Calculated properties

Crystal; Space group; Method; Remark; Result
NbTi3N4; Pmmm; r2SCAN; -; unit cell volume (8 atoms) 78.53 Å³
perovskite BaZrS3; Pnma; r²SCAN+rVV10; -; unit cell volume (20 atoms) 497.2 Å³
WTi3Si2Ge2; Pm; PET-OMat-S (machine-learned potential); -; "unit cell volume 124.2 Å³; number of formula units Z 1"
YScPd4SnGe; P4/mmm; r2SCAN; -; unit cell volume (Z = 1) 141.0 Å³
Zr4HfCN4; R3m; r2SCAN; -; unit cell volume (hexagonal axes, 30 atoms) 365.2 Å³
CaF2-type nickel disilicide; -; PET-OMat-S (machine-learned potential); -; "unit cell volume 160.0 Å³; number of atoms in the cell 12; volume per atom 13.34 Å³"
SnZrI6; R-3; PET-OMAD-S (machine-learned potential); -; unit cell volume (hexagonal axes, Z = 3) 921.0 Å³
Na15Mg4Al7Sn4O30; C2; r2SCAN; -; "unit cell volume 1249 Å³; number of formula units Z 2"
BaNiC2; P4/nmm; r²SCAN+rVV10; -; "unit cell volume 165.5 Å³; number of atoms in the cell 8; volume per atom 20.69 Å³"
Ti2CoCu; P4mm; SevenNet-l3i5 (machine-learned potential); doubtful: it relaxed to a cell whose proportions differ from the given one's by over 8%; "unit cell volume (4 atoms) 55.42 Å³; volume per atom 13.86 Å³"
Pt8Sb; I4/mmm; r2SCAN; -; "unit cell volume 284.2 Å³; number of atoms in the cell 18"
Z-phase TaCrN; -; SCAN; -; unit cell volume (Z = 2) 65.50 Å³
MgTa2B6; P6/mmm; PBE; -; "unit cell volume 84.42 Å³; number of atoms in the cell 9"
TiNb5; Cmmm; PET-MAD-S 1.6 (machine-learned potential); -; "unit cell volume 216.4 Å³; number of formula units Z 2; volume per atom 18.03 Å³"
(H5O2)(BF4); P21/c; r²SCAN+rVV10; -; "unit cell volume 418.6 Å³; number of formula units Z 4"
triiron silicide (Fe3Si); Pm-3m; PET-OMat-S (machine-learned potential); -; unit cell volume (4 atoms) 45.62 Å³
hcp Tc; P63/mmc; HSE06; -; "unit cell volume 27.84 Å³; number of atoms in the cell 2"
KNaSe; Pnma; HSE06; -; "unit cell volume (Z = 4) 338.9 Å³; volume per atom 28.24 Å³"
PbSnS2; Amm2; LDA; -; "unit cell volume 186.5 Å³; number of atoms in the cell 8"
Sn5Ge2Si3; R3m; OFR2; -; "unit cell volume (hexagonal axes) 823.6 Å³; number of atoms in the cell 30"
cubic ceria; -; r²SCAN-L; -; unit cell volume (12 atoms) 161.6 Å³
CoTeS8; P1; PBE; -; "unit cell volume 558.0 Å³; number of atoms in the cell 20"
TaCo3; I4/mmm; r2SCAN; -; "unit cell volume 96.88 Å³; number of formula units Z 2"
Y2Mn3FeSi4; P-4m2; SevenNet-l3i5 (machine-learned potential); -; "unit cell volume 155.9 Å³; number of atoms in the cell 10; volume per atom 15.59 Å³"